Ba vacancy in rock-salt BaSe [Fm-3m] (in the growth that favours it most) was studied in r²SCAN+rVV10 with HSE06 band edges, where its formation energy with Fermi level in mid gap equals 1.51 eV.
Within r²SCAN with HSE06 band edges, a La substitutional on Ca in Ca$_{4}$N$_{4}$Ti [P-1, #2] (2i site at (0.26, 0.77, 0.52), under the growth conditions most favorable for the defect) (remark: further charges may be stable) is found to have a formation energy with Fermi level in mid gap of -0.65 eV.